Simulation summary

With HSE06 hybrid DFT, we obtain for BaCaIr2Ge6 (Amm2) (at 9 GPa) a density of states N(E) averaged over approximately E$_{F}$ ± 0.2 eV of 0.292 states/eV per atom.